ScO(OH) in Cmc21 | r2SCAN meta-GGA | magnetic moment 0.00 μB per atom
NaNiTiCl7 in P-1 | DFT (PBE) | magnetic moment 0.10 μB per atom
BiScO3 in R-3 | r2SCAN meta-GGA | magnetic moment 0.00 μB per atom
Mn7Bi8 in P-3m1 | r2SCAN+rVV10 | magnetic moment 1.69 μB per atom
LiTlO2 in I-42d | r2SCAN meta-GGA | magnetic moment 0.00 μB per atom
LuAgSn in P63mc | r2SCAN meta-GGA | magnetic moment 0.00 μB per atom
TiMoF6 in P21/c | r2SCAN meta-GGA (remark: the magnetic order is undecided) | magnetic moment 0.00 μB per atom
TlMn3O6 in C2/m | r2SCAN+U | magnetic moment 0.00 μB per atom
AgBiOSe in P4/nmm | HSE06+D3 | magnetic moment 0.00 μB per atom
YFeIrO6 in P312 | r2SCAN+U | magnetic moment 0.00 μB per atom
K2Co5O9 in C2/m | r2SCAN+U | magnetic moment 0.00 μB per atom
BaLaAl4 in P6/mmm | r2SCAN meta-GGA | magnetic moment 0.00 μB per atom
K2FeF6 in C2/m | r2SCAN meta-GGA | magnetic moment 0.00 μB per atom
Co3Sb4O6F6 in I-43m | r2SCAN meta-GGA | magnetic moment 0.00 μB per atom
KLaTi2O6 in I-42m | r2SCAN+rVV10 | magnetic moment 0.00 μB per atom
NaNbB2O6 in Cc | r2SCAN+rVV10 | magnetic moment 0.00 μB per atom